DFT results

## LaZnGa [P6_3/mmc]
r2SCAN+rVV10 results
unit cell volume (Z = 2): 138.6 Å³
volume per atom: 23.10 Å³

## CuAl3As2Te2 [P-4m2]
SevenNet-l3i5 (machine-learned potential) results
unit cell volume: 206.0 Å³
number of formula units Z: 1

## MgTi5 [P-6m2]
EAM (force field) results
unit cell volume: 111.4 Å³
number of formula units Z: 1

## K2SbO2(PO4) [Pnma]
r2SCAN+rVV10 results
unit cell volume (40 atoms): 599.6 Å³

## KLiZnO2 [P3m1]
PBEsol results
unit cell volume: 62.03 Å³
number of formula units Z: 1

## IrCu2 [P-3m1]
r2SCAN results
unit cell volume (3 atoms): 38.13 Å³

## AgPtIO6 [P-31c]
r2SCAN results
unit cell volume: 239.8 Å³
number of atoms in the cell: 18

## CaIrO3 [Cmcm]
PBE results
unit cell volume (20 atoms): 233.5 Å³

## Hg3S2Te [R3m]
PET-OMAD-S (machine-learned potential) results
unit cell volume (hexagonal axes): 507.8 Å³
number of atoms in the cell: 18

## Sr2RuCrO6 [I4/m]
PBE+U results
unit cell volume: 246.2 Å³
number of formula units Z: 2
volume per atom: 12.31 Å³

## CuRuF7 [Imma]
r2SCAN+U results
unit cell volume (36 atoms): 535.0 Å³

## MgZn2-type ScFe2
PBE results
unit cell volume (12 atoms): 168.1 Å³

## HgZn3S4 [P3m1]
Stillinger-Weber (force field) results
unit cell volume: 336.9 Å³
number of formula units Z: 2
volume per atom: 21.06 Å³

## CdZnTe2 [P-4m2]
HSE06 results
unit cell volume: 256.6 Å³
number of atoms in the cell: 8

## zinc telluride (ZnTe) [P6_422]
r2SCAN results
unit cell volume (6 atoms): 155.5 Å³

## alpha-Cs3Sb2Cl9 [P321]
r2SCAN-L results
unit cell volume: 465.9 Å³
number of atoms in the cell: 14

## PdNi2AgSn2 [Cmmm]
MACE-MPA-0 (machine-learned potential) results
unit cell volume: 220.5 Å³
number of atoms in the cell: 12

## CaAu3Ga [Pa-3]
r2SCAN results
unit cell volume: 777.6 Å³
number of formula units Z: 8

## IGZO (InGaZnO4) [R3m]
PBE results
unit cell volume (hexagonal axes, Z = 3): 255.8 Å³

## MgFeGeO4 [Pnma]
r2SCAN+U results
unit cell volume (28 atoms): 315.8 Å³

## CdZnS2 [Pmc21]
PBE results
unit cell volume (8 atoms): 183.9 Å³

## ZrGe5N8 [R-3m]
MS1 results
unit cell volume (hexagonal axes, 42 atoms): 451.0 Å³

## CsRb2Co2F9 [P6_3/mmc]
PBE+U results
unit cell volume: 498.1 Å³
number of atoms in the cell: 28

## zinc-blende calcium sulfide
r2SCAN results
unit cell volume (Z = 4): 248.2 Å³